formula & symmetry & case & functional & calculated band gap (+) or band overlap (−) with spin–orbit coupling [eV] \\
\hline
NaBiSe$_{2}$ & R$\bar{3}$m & temperature: 300, doping: 20 & r²SCAN's bands with HSE06's correction to the gap (with spin-orbit coupling) & 1.10 \\